{"compound": "Sr3(BO3)P", "space_group": "P63/mmc", "method": "r2SCAN", "isochoric heat capacity (50 K) [J/(mol K)]": 39.2, "isochoric heat capacity (100 K) [J/(mol K)]": 92.0, "isochoric heat capacity (200 K) [J/(mol K)]": 136.0, "isochoric heat capacity (298 K) [J/(mol K)]": 155.2, "isochoric heat capacity (600 K) [J/(mol K)]": 181.6, "isochoric heat capacity (1000 K) [J/(mol K)]": 192.0}
{"compound": "Cu4ZnAl3", "space_group": "Pmma", "method": "r2SCAN", "energy above hull [meV/atom]": 27, "cohesive energy [eV/atom]": 3.67, "states at Fermi level [per eV per atom]": 0.19, "unenhanced Sommerfeld coefficient [mJ/(mol K²)]": 3.60, "density [g/cm³]": 6.48}
{"compound": "La2RuSi (11-20) surface", "space_group": "R3m", "system": "4.2 Å film", "method": "PBEsol+DMFT", "electronic heat capacity coefficient γ [mJ/(mol K²)]": 14.208}
{"compound": "Zr6C2ON3", "space_group": "C2/m", "method": "r2SCAN", "energy above hull [meV/atom]": 11, "cohesive energy [eV/atom]": 7.37, "states at Fermi level [per eV per atom]": 0.23, "unenhanced Sommerfeld coefficient [mJ/(mol K²)]": 6.6, "density [g/cm³]": 7.00}
{"compound": "Rh3IrPt12", "space_group": "P4/mmm", "method": "r2SCAN", "energy above hull [meV/atom]": 31, "cohesive energy [eV/atom]": 5.71, "states at Fermi level [per eV per atom]": 1.56, "unenhanced Sommerfeld coefficient [mJ/(mol K²)]": 58.7, "density [g/cm³]": 19.76, "formation energy with spin-orbit coupling [eV/atom]": 0.003}
{"compound": "Nb2MoAl", "space_group": "P4/mmm", "method": "r2SCAN", "energy above hull [meV/atom]": 98, "cohesive energy [eV/atom]": 5.71, "states at Fermi level [per eV per atom]": 0.71, "unenhanced Sommerfeld coefficient [mJ/(mol K²)]": 6.64, "density [g/cm³]": 7.61}
{"compound": "Hf2Ir5Sn", "space_group": "Pbam", "method": "r2SCAN", "energy above hull [meV/atom]": 0.0, "cohesive energy [eV/atom]": 7.28, "states at Fermi level [per eV per atom]": 0.34, "unenhanced Sommerfeld coefficient [mJ/(mol K²)]": 6.40, "density [g/cm³]": 18.54, "formation energy with spin-orbit coupling [eV/atom]": -0.812}
{"compound": "BaLaCuO4", "space_group": "I4mm", "system": "+3% biaxial strain in the (001) plane, other dimensions held", "method": "PBEsol+DMFT", "electronic heat capacity coefficient γ [mJ/(mol K²)]": 5.558}
{"compound": "C2CuN2Se2", "space_group": "C2/m", "system": "at 0.5 GPa", "method": "PBEsol+DMFT", "electronic heat capacity coefficient γ [mJ/(mol K²)]": 7.119}
{"compound": "Y2Cu4InGe3", "space_group": "P-4m2", "method": "r2SCAN", "energy above hull [meV/atom]": 41, "cohesive energy [eV/atom]": 4.27, "states at Fermi level [per eV per atom]": 0.29, "unenhanced Sommerfeld coefficient [mJ/(mol K²)]": 6.8, "density [g/cm³]": 7.28}
{"compound": "Nb2Mo2CN2", "space_group": "Imm2", "method": "PBEsol+DMFT", "electronic heat capacity coefficient γ [mJ/(mol K²)]": 8.064}
{"compound": "Pd2ZrSe3", "space_group": "P21/m", "method": "r2SCAN+rVV10", "energy above hull [meV/atom]": 149, "cohesive energy [eV/atom]": 4.61, "states at Fermi level [per eV per atom]": 0.63, "unenhanced Sommerfeld coefficient [mJ/(mol K²)]": 8.94, "density [g/cm³]": 6.86}
{"compound": "Ca3Pu2TaN6", "space_group": "C2/m", "method": "r2SCAN", "energy above hull [meV/atom]": 19, "cohesive energy [eV/atom]": 5.59, "states at Fermi level [per eV per atom]": 0.34, "unenhanced Sommerfeld coefficient [mJ/(mol K²)]": 9.5, "density [g/cm³]": 8.58, "formation energy with spin-orbit coupling [eV/atom]": -1.486}
{"compound": "Sb4Se3", "space_group": "R-3m", "method": "r2SCAN+rVV10", "energy above hull [meV/atom]": 21, "cohesive energy [eV/atom]": 2.94, "states at Fermi level [per eV per atom]": 0.02, "unenhanced Sommerfeld coefficient [mJ/(mol K²)]": 0.35, "density [g/cm³]": 6.04, "formation energy with spin-orbit coupling [eV/atom]": -0.180}
{"compound": "YNi2Ge2", "space_group": "I4/mmm", "method": "r2SCAN", "vibrational entropy (50 K) [J/(mol K)]": 16.5, "vibrational entropy (100 K) [J/(mol K)]": 55.0, "vibrational entropy (200 K) [J/(mol K)]": 121.0, "vibrational entropy (298 K) [J/(mol K)]": 166.5, "vibrational entropy (600 K) [J/(mol K)]": 250.5, "vibrational entropy (1000 K) [J/(mol K)]": 314.0}
{"compound": "C32H22CuN8O4S4", "space_group": "P1", "system": "at 4 GPa", "method": "PBEsol+DMFT", "electronic heat capacity coefficient γ [mJ/(mol K²)]": 32.59}